ScMnCo2 (Fm-3m)
functional: DFT-r2SCAN
unit cell volume (16 atoms): 211.8 Å³
volume per atom: 13.24 Å³

Sr3AuPO2 (Pmma)
functional: DFT-r2SCAN
unit cell volume: 296.1 Å³
number of atoms in the cell: 14